{"formula": "B1 rubidium fluoride", "xc": "DFT (PBE)", "volume of the conventional unit cell (Z = 4) [Å³]": 188.8, "volume per atom [Å³]": 23.60}
{"formula": "ZnCrTiP3O12", "sg": "R3c", "xc": "r2SCAN+U", "volume of the conventional unit cell (hexagonal axes, 108 atoms) [Å³]": 1288}
{"formula": "ZnNiIrTa", "sg": "I-4m2", "xc": "DFT (PBEsol)", "volume of the conventional unit cell (Z = 2) [Å³]": 109.6, "volume per atom [Å³]": 13.70}
{"formula": "MgS (magnesium sulphide)", "sg": "P63mc", "xc": "DFT-LDA", "volume of the conventional unit cell (16 atoms) [Å³]": 358.4}
{"formula": "RhTiP", "sg": "P-62m", "xc": "r2SCAN meta-GGA", "volume of the conventional unit cell [Å³]": 123.7, "number of formula units Z": 3}
{"formula": "Bi2TaTi", "sg": "P-1", "xc": "r2SCAN+rVV10", "volume of the conventional unit cell [Å³]": 1798, "number of atoms in the cell": 80}
{"formula": "ZrMg5", "sg": "C2/m", "xc": "r2SCAN meta-GGA", "volume of the conventional unit cell [Å³]": 268.8, "number of formula units Z": 2}
{"formula": "In3NAs2", "sg": "Imm2", "xc": "PW91", "volume of the conventional unit cell [Å³]": 289.0, "number of formula units Z": 2}